First-principles data

Task: estimate the r²SCAN+rVV10 result for Y4TiSb5 (space group I4/m).
Answer: volume of the unit cell 561.8 Å³ and number of atoms in the cell 20

Task: estimate the HSE06 result for La7ScTa8O8N16 (space group P1).
Answer: unit cell volume 524.4 Å³, number of formula units Z 1 and volume per atom 13.11 Å³

Task: estimate the PBEsol result for CsKCa2P2 (space group Pmmm).
Answer: cell volume 208.9 Å³, number of formula units Z 1 and volume per atom 34.81 Å³

Task: estimate the r2SCAN result for Al5P3Sb2 (space group R3m).
Answer: volume of the unit cell (hexagonal axes) 716.0 Å³ and number of formula units Z 3

Task: estimate the r2SCAN result for LaBO3 (space group R3m).
Answer: volume of the conventional unit cell (hexagonal axes) 183.3 Å³ and number of formula units Z 3

Q: What does PBEsol give for V2C (space group Fd-3m)?
A: The unit cell volume (48 atoms) is 515.0 Å³ and the volume per atom is 10.73 Å³.

Task: estimate the r²SCAN+rVV10 result for AgMnCl3 (space group R3c).
Answer: volume of the unit cell (hexagonal axes, 30 atoms) 648.6 Å³

Task: estimate the r2SCAN result for Y2PtAl (space group P4/mmm).
Answer: volume of the conventional unit cell (Z = 1) 89.14 Å³

Task: estimate the PBEsol result for Hf6Pb3C4 (space group P6_3/mmc).
Answer: volume of the unit cell 444.6 Å³, number of formula units Z 2 and volume per atom 17.10 Å³

Task: estimate the PBEsol result for In2AsSb (space group Pmm2).
Answer: unit cell volume 98.28 Å³ and number of formula units Z 1

Q: What does r²SCAN+D3(BJ) give for NaBiS2 (space group Cccm)?
A: The conventional cell volume is 737.7 Å³ and the number of atoms in the cell is 32.

Q: What does HSE06 give for delafossite CuGaO2 (space group R-3m)?
A: The unit cell volume (hexagonal axes, Z = 3) is 131.8 Å³ and the volume per atom is 10.98 Å³.

Q: What does MACE-MPA-0+D3(BJ) (machine-learned potential) give for Al2O3 (space group R-3)?
A: The conventional cell volume (hexagonal axes, 30 atoms) is 269.8 Å³.

Q: What does PW91 give for SnO2 (space group P6_222)?
A: The unit cell volume is 209.1 Å³ and the number of atoms in the cell is 9.

Q: What does r2SCAN give for V2O5 (space group Pmc2_1)?
A: The cell volume is 380.0 Å³ and the number of atoms in the cell is 28.

Task: estimate the r2SCAN result for TlAg4F7 (space group P-1).
Answer: volume of the unit cell (12 atoms) 184.9 Å³

Task: estimate the r2SCAN result for TbEr(PO4)2 (space group I-4m2).
Answer: cell volume 284.4 Å³, number of atoms in the cell 24 and volume per atom 11.85 Å³

Task: estimate the PET-OMat-S (machine-learned potential) result for LuC2 (space group C2/c).
Answer: unit cell volume (12 atoms) 155.9 Å³ and volume per atom 12.99 Å³

Task: estimate the MACE-MPA-0+D3(BJ) (machine-learned potential) result for β-AlGaO3 (space group C2/m).
Answer: volume of the conventional unit cell (Z = 4) 199.3 Å³

Q: What does MACE-MPA-0 (machine-learned potential) give for Cu2ZnTiTe4 (space group Aem2)?
A: The volume of the unit cell (Z = 4) is 913.5 Å³ and the volume per atom is 28.55 Å³.

Task: estimate the r²SCAN+SOC result for IrRh6In (space group P4/mmm).
Answer: cell volume (8 atoms) 115.7 Å³

Task: estimate the r2SCAN result for Li2LaIn (space group Fm-3m).
Answer: unit cell volume (Z = 4) 362.5 Å³ and volume per atom 22.66 Å³

Q: What does PBE give for Pb4MoWCr2O12 (space group I4/mmm) (remark: not the ground state; doubtful)?
A: The unit cell volume (40 atoms) is 507.4 Å³.

Q: What does HISS give for In2BiSe (space group P4/mmm)?
A: The unit-cell volume is 109.7 Å³, the number of atoms in the cell is 4 and the volume per atom is 27.41 Å³.

Task: estimate the PBEsol result for LaScNiP2 (space group P63mc).
Answer: unit cell volume 184.0 Å³ and number of formula units Z 2

Task: estimate the SevenNet-0 (machine-learned potential) result for Y6ScInN8 (space group C2/m).
Answer: cell volume V 455.7 Å³, number of formula units Z 2 and volume per atom 14.24 Å³

Task: estimate the PET-OMat-S (machine-learned potential) result for CdSbS2Cl (space group Pnma).
Answer: unit-cell volume (Z = 4) 493.5 Å³

Q: What does BEEF-vdW give for Ba3As2Sb (space group P-62m)?
A: The volume of the conventional unit cell is 477.1 Å³, the number of atoms in the cell is 12 and the volume per atom is 39.76 Å³.

Q: What does MACE-MPA-0+D3(BJ) (machine-learned potential) give for SrCaOsH6 (space group F-43m)?
A: The cell volume V (36 atoms) is 402.5 Å³.

Task: estimate the r2SCAN result for NiPdH2 (space group Fdd2).
Answer: unit-cell volume (32 atoms) 242.6 Å³

Q: What does PET-OMat-S (machine-learned potential) give for CuNi2VS4 (space group P-42m)?
A: The unit cell volume is 149.0 Å³, the number of formula units Z is 1 and the volume per atom is 18.63 Å³.

Q: What does PET-OMAD-S+D3(BJ) (machine-learned potential) give for Hf4SnS7Se3 (space group P3m1)?
A: The unit-cell volume is 317.6 Å³, the number of formula units Z is 1 and the volume per atom is 21.18 Å³.